Simulation summary

We ran PBEsol on Al5GaAs6 (Pmm2) and found that its cell volume V is 274.7 Å³ and its number of formula units Z is 1. When Bi3Sr6I2Br (C2/m) is calculated with r2SCAN, the volume of the unit cell is 967.5 Å³ and the number of formula units Z is 2. We ran r2SCAN on AlMo2W (Ama2) and found that its unit cell volume is 243.2 Å³ and its number of formula units Z is 4. We ran rMS-RPBEl on Ag3Rb2FrAs2 (R-3m) and found that its volume of the unit cell (hexagonal axes) is 804.0 Å³, its number of atoms in the cell is 24 and its volume per atom is 33.50 Å³. We ran r²SCAN+rVV10 on MoB4 (P-3m1) and found that its unit cell volume is 514.2 Å³ and its number of atoms in the cell is 60. We ran SevenNet-l3i5 (machine-learned potential) on defect chalcopyrite Ga2CdSe4 and found that its unit cell volume is 380.5 Å³ and its number of atoms in the cell is 14. We ran r2SCAN on Ni3BaAs2 (P6/mmm) and found that its unit-cell volume is 102.5 Å³ and its number of formula units Z is 1. We ran PET-OMat-S (machine-learned potential) on SnCuNi2 (Pm-3m) and found that its volume of the conventional unit cell is 214.8 Å³ and its number of formula units Z is 4. We ran r²SCAN+rVV10 on In2ZnTe2S2 (C2) and found that its unit cell volume (Z = 2) is 402.1 Å³. When rock-salt ScSe (Fm-3m) is calculated with r2SCAN, the unit-cell volume (8 atoms) is 162.9 Å³. We ran r²SCAN+rVV10 on NbAuSbTe4 (Amm2) and found that its unit cell volume (Z = 4) is 806.7 Å³. When Ta4Si2C5 (R-3m) is calculated with PBEsol, the unit-cell volume (hexagonal axes) is 370.6 Å³ and the number of atoms in the cell is 33. When ZrSSe (P21/m) is calculated with r²SCAN+D3(BJ), the unit cell volume (6 atoms) is 145.8 Å³. We ran PBEsol on Bi3Se4Br (C2/m) and found that its cell volume (Z = 4) is 897.3 Å³ and its volume per atom is 28.04 Å³. When L12 AlZr3 is calculated with EAM (force field), the unit cell volume is 89.52 Å³, the number of formula units Z is 1 and the volume per atom is 22.38 Å³. We ran r2SCAN on Eu3GaO (P21/m) and found that its unit cell volume is 486.8 Å³ and its number of formula units Z is 4.